{"formula": "tetragonal Ba2YCu3O6", "case": "at 600 K", "xc": "r²SCAN", "grain-interior phonon thermal conductivity parallel to a at 100 nm grain size [W/(m K)]": 2.4, "b-axis lattice thermal conductivity of a single 100 nm grain [W/(m K)]": 2.4, "single-grain lattice thermal conductivity κ_l (c axis, 100 nm grain) [W/(m K)]": 0.81}
{"formula": "NiBSb2", "sg": "P21/c", "xc": "r2SCAN+rVV10", "cell volume per atom [Å^3/atom]": 18.4}
{"formula": "BaZnSe2", "sg": "P42/m", "xc": "r²SCAN", "E_f [eV per atom]": -1.49}
{"formula": "R3m GeTe(11-20) on P-3m1 CaMg2As2(10-11)", "xc": "r2SCAN+rVV10", "work of separation per unit area [J/m2]": 0.46, "shortest nearest-neighbour distance across the interface [Å]": 2.66, "potential step due to the interface dipole [eV]": 0.69}
{"formula": "B19 ZrPd", "xc": "r²SCAN", "number of electrons in occupied 4d states per Zr atom": 3.0, "barycentre of the filled part of the Zr 4d band referenced to the Fermi energy [eV]": -2.18, "number of electrons in occupied 4d states per Pd atom": 9.2, "barycentre of the filled part of the Pd 4d band referenced to the Fermi energy [eV]": -3.76}
{"formula": "Sc2Mo3Si4", "sg": "Pnma", "xc": "r²SCAN", "product of resistivity and electron mean free path along the least favourable axis [×10⁻¹⁶ Ω m²]": 136}
{"formula": "La2CuFeO6", "sg": "R-3", "xc": "r2SCAN+U shifted to the HSE06 gap", "theoretical absorption edge offset above E_g [eV]": 0.46, "direct absorption onset at α = 10 μm⁻¹ [eV]": 1.95, "absorption coefficient at 589 nm from direct transitions [per μm]": 59, "ideal solar cell efficiency for a 0.5 μm thick absorber with direct absorption only [%]": 17.9}
{"formula": "CoIrGa2", "sg": "P4/mmm", "xc": "r²SCAN", "magnitude of the spin contribution to the cobalt magnetic moment in the presence of SOC [Bohr magnetons]": 0.85, "total spin magnetization with SOC [μB per formula unit]": 0.62}
{"formula": "Hf2TaAg", "sg": "P4/mmm", "xc": "r²SCAN", "reflectivity at 450 nm [%]": 57, "reflectivity at 550 nm [%]": 63, "reflectivity at 633 nm [%]": 66, "reflectivity at 650 nm [%]": 66}
{"formula": "Ba4SnC3", "sg": "C2/m", "xc": "AFQMC on cohesion (against r2SCAN)", "auxiliary-field quantum Monte Carlo correction to the cohesive energy [eV per atom]": -0.17}
{"formula": "HgFeBr4", "sg": "P-42c", "xc": "r2SCAN+U+rVV10 shifted to the HSE06 gap", "ordinary refractive index at 589 nm": 2.13, "refractive index n in the crystallographic c direction at λ = 589 nm": 2.12}
{"formula": "Sm2US5", "sg": "Pnma", "case": "at 300 K", "xc": "r²SCAN", "cubic anharmonic force as a percentage of the harmonic force at classical thermal displacements": 17, "4ph percentage of the scattering rate of heat-carrying modes": 3, "tunnelling contribution as a percentage of thermal conductivity": 12}